[r2SCAN+U] NiSeO2 (Pm): unit cell volume (Z = 2) = 106.8 Å³
[DFT-r2SCAN] Sc₂HfZn₆ (P6/mmm): unit cell volume (Z = 1) = 151.5 Å³
[MACE-MPA-0 (machine-learned potential)] LaYSi₂ (Amm2): unit cell volume (16 atoms) = 381.0 Å³
[GFN1-xTB (tight binding)] TiSe₂ (Pbcn) (remark: doubtful: it relaxed to a cell whose proportions differ from the given one's by over 8%): unit cell volume = 239.2 Å³, number of atoms in the cell = 12
[rev-vdW-DF2] HfS₃ (Cmcm): unit cell volume = 329.7 Å³, number of formula units Z = 4
[DFT-r2SCAN] Cs2MgBr4 (I4/mmm): unit cell volume = 519.4 Å³, number of atoms in the cell = 14, volume per atom = 37.10 Å³
[DFT-r2SCAN] InAlSn (P-3m1): unit cell volume (Z = 24) = 1691 Å³
[DFT-PBE] Ba2Sr2Cu13 (P6/mmm): unit cell volume = 398.0 Å³, number of atoms in the cell = 17, volume per atom = 23.41 Å³
[r2SCAN+rVV10] BaZr₂Se₄ (Cmcm): unit cell volume = 712.6 Å³, number of atoms in the cell = 28
[DFT-HSE06] Ca₇BeV₄O₁₂ (P3m1): unit cell volume (24 atoms) = 289.0 Å³, volume per atom = 12.04 Å³
[PET-OMat-S (machine-learned potential)] ordered Ta₁.₇₅Nb₀.₂₅C (Pm): unit cell volume = 167.8 Å³, number of atoms in the cell = 12
[DFT-PBEsol] GaIn3Sb3As (Pmm2): unit cell volume (8 atoms) = 250.9 Å³, volume per atom = 31.36 Å³
[PET-OMat-S+D3(BJ) (machine-learned potential)] Cd₅Hg₂S₆Se (R3m): unit cell volume (hexagonal axes, 42 atoms) = 1087 Å³, volume per atom = 25.88 Å³
[PET-OMat-S (machine-learned potential)] Pb₃SnSe₃Te (P4mm): unit cell volume = 248.8 Å³, number of formula units Z = 1
[DFT-PBEsol] Zr₂Mo₂CN (I4̄m2): unit cell volume (Z = 2) = 169.0 Å³
[DFT-r2SCAN] Hf₂PdH₂ (I4/mmm): unit cell volume (Z = 2) = 124.7 Å³